Simulation summary

ErK₃S₆Sm₂ (C2/m) by r2SCAN+rVV10 (remark: 4f levels left out) => energy above hull (E_hull) 3 meV per atom, density ρ 4.13 g cm⁻³
C9H11NOS (P-1) by r2SCAN+rVV10 => energy above hull (E_hull) 166 meV per atom, cohesive energy Ec 4.74 eV per atom, density ρ 1.41 g cm⁻³
AsFO₄Sn (Pnma) by DFT (r2SCAN) => energy above hull (E_hull) 0.0 meV per atom, cohesive energy Ec 4.34 eV per atom, density ρ 4.72 g cm⁻³, formation energy per atom including spin-orbit coupling -1.715 eV per atom
CsHfNiS₃ (Cmcm) by DFT (r2SCAN) => energy above hull (E_hull) 12 meV per atom, cohesive energy Ec 4.87 eV per atom, density ρ 5.50 g cm⁻³
I₂Se₂U (P1̄) by r2SCAN+rVV10 => energy above hull (E_hull) 0.0 meV per atom, cohesive energy Ec 3.92 eV per atom, density ρ 6.08 g cm⁻³, formation energy per atom including spin-orbit coupling -1.042 eV per atom
AgDyRaS₃ (C2/m) by r2SCAN+rVV10 (remark: 4f levels left out) => energy above hull (E_hull) 18 meV per atom, density ρ 6.51 g cm⁻³, formation energy per atom including spin-orbit coupling -1.844 eV per atom
Sc(HCO₂)₃ (R3̄c) by r2SCAN+rVV10 => energy above hull (E_hull) 123 meV per atom, cohesive energy Ec 5.46 eV per atom, density ρ 2.14 g cm⁻³
S₃Sb₄Se₃ (Pmc2₁) by r2SCAN+rVV10 => energy above hull (E_hull) 7 meV per atom, cohesive energy Ec 3.15 eV per atom, density ρ 5.26 g cm⁻³, formation energy per atom including spin-orbit coupling -0.287 eV per atom
Ra3Mn2O8 (R-3m) by r2SCAN+U => energy above hull (E_hull) 1 meV per atom, density ρ 7.02 g cm⁻³, formation energy per atom including spin-orbit coupling -2.387 eV per atom
Ag₂BeGeS₄ (I4̄) by DFT (r2SCAN) => energy above hull (E_hull) 0.0 meV per atom, cohesive energy Ec 3.69 eV per atom, density ρ 4.47 g cm⁻³
NiO₃Yb perovskite (P2₁/c) by r2SCAN+U => energy above hull (E_hull) 5 meV per atom, density ρ 8.97 g cm⁻³, formation energy per atom including spin-orbit coupling -2.301 eV per atom
CaCl₂N₂ (C2/m) by r2SCAN+rVV10 => energy above hull (E_hull) 24 meV per atom, cohesive energy Ec 4.57 eV per atom, density ρ 1.82 g cm⁻³
Ba₃LiO₆Sb (R3̄c) by DFT (r2SCAN) => energy above hull (E_hull) 0.0 meV per atom, cohesive energy Ec 5.02 eV per atom, density ρ 5.97 g cm⁻³, formation energy per atom including spin-orbit coupling -2.535 eV per atom
PbTeS3 (Pnma) by r2SCAN+rVV10 => energy above hull (E_hull) 17 meV per atom, cohesive energy Ec 3.22 eV per atom, density ρ 5.82 g cm⁻³, formation energy per atom including spin-orbit coupling -0.200 eV per atom
Li5TiP3 (C2/c) by DFT (r2SCAN) => energy above hull (E_hull) 12 meV per atom, cohesive energy Ec 3.41 eV per atom, density ρ 1.95 g cm⁻³
C15H10F5NO (Cc) by r2SCAN+rVV10 => energy above hull (E_hull) 331 meV per atom, cohesive energy Ec 5.12 eV per atom, density ρ 1.64 g cm⁻³
hematophanite-type BrFe₃O₈Pb₄ by r2SCAN+U => energy above hull (E_hull) 22 meV per atom, density ρ 8.25 g cm⁻³, formation energy per atom including spin-orbit coupling -1.397 eV per atom
CuPO3F·2H2O (P21/c) by r2SCAN+rVV10 => energy above hull (E_hull) 0.0 meV per atom, cohesive energy Ec 4.23 eV per atom, density ρ 2.74 g cm⁻³
B₅Ba₃O₁₄PZn (Pmn2₁) by DFT (r2SCAN) => energy above hull (E_hull) 0.0 meV per atom, cohesive energy Ec 6.23 eV per atom, density ρ 4.32 g cm⁻³
O₁₁Si₄V₂ (P1̄) by r2SCAN+U => energy above hull (E_hull) 89 meV per atom, density ρ 3.30 g cm⁻³
O₆PbPtTi (P3̄1c) by DFT (r2SCAN) => energy above hull (E_hull) 66 meV per atom, cohesive energy Ec 4.97 eV per atom, density ρ 8.54 g cm⁻³, formation energy per atom including spin-orbit coupling -1.594 eV per atom
Cu₃O₁₂Rh₄Y (Im3̄) by DFT (r2SCAN) => energy above hull (E_hull) 26 meV per atom, cohesive energy Ec 4.83 eV per atom, density ρ 7.23 g cm⁻³
NpO₆Pb₂Sr (R3) by r2SCAN+U => energy above hull (E_hull) 84 meV per atom, density ρ 8.30 g cm⁻³
Br₆KNa₅ (C2/m) by r2SCAN+rVV10 => energy above hull (E_hull) 13 meV per atom, cohesive energy Ec 3.11 eV per atom, density ρ 3.22 g cm⁻³
HoRb₂Se₄Y (P2/m) by r2SCAN+rVV10 (remark: 4f levels left out) => energy above hull (E_hull) 0.0 meV per atom, density ρ 5.14 g cm⁻³
Cs₂F₁₂SrV₃ (C2/m) by r2SCAN+U => energy above hull (E_hull) 11 meV per atom, density ρ 4.06 g cm⁻³
F₆Ga₂Np (P3̄m1) by r2SCAN+rVV10 => energy above hull (E_hull) 288 meV per atom, cohesive energy Ec 4.71 eV per atom, density ρ 4.56 g cm⁻³
Ba₂Cu₂Nd₂O₁₁Ti₂ (P4/mmm) by r2SCAN+U (remark: 4f levels left out) => energy above hull (E_hull) 0.0 meV per atom, density ρ 6.59 g cm⁻³, non-4f contribution to the total magnetic moment 0.00 μB per formula unit
Pb₂S₈Sn₃ (C2/m) by r2SCAN+rVV10 => energy above hull (E_hull) 70 meV per atom, cohesive energy Ec 3.68 eV per atom, density ρ 5.15 g cm⁻³, formation energy per atom including spin-orbit coupling -0.468 eV per atom
BaGaSb (P3m1) by r2SCAN+rVV10 => energy above hull (E_hull) 60 meV per atom, cohesive energy Ec 3.53 eV per atom, density ρ 5.73 g cm⁻³, formation energy per atom including spin-orbit coupling -0.843 eV per atom
Al₂O₅Ti (Cmc2₁) by DFT (r2SCAN) => energy above hull (E_hull) 34 meV per atom, cohesive energy Ec 6.54 eV per atom, density ρ 3.70 g cm⁻³; vs measured: Al2O5Ti (phase not stated): density = 3.67 g/cm³ (298 K, orthorhombic)
ClH₂O₂Sm (Pnma) by DFT (r2SCAN) (remark: 4f levels left out) => energy above hull (E_hull) 0.0 meV per atom, density ρ 4.91 g cm⁻³; vs measured: ClH2O2Sm (P21/m): density = 4.93 g/cm³ (single crystal, X-ray density, X-ray diffraction)